DFT results

r2SCAN meta-GGA run on triclinic Al₅Ga₃N₄P₄ (P1) finished: unit cell volume = 240.8 Å³, number of formula units Z = 1
WC run on double perovskite cesium sodium yttrium chloride finished: unit cell volume = 1182 Å³, number of formula units Z = 4
DFT (PBEsol) run on cubic MgZrAgTl (F4̄3m) finished: unit cell volume (Z = 4) = 326.5 Å³
r2SCAN meta-GGA run on monoclinic Zn₂Au₂O₃ (P2₁/c) finished: unit cell volume (Z = 8) = 750.4 Å³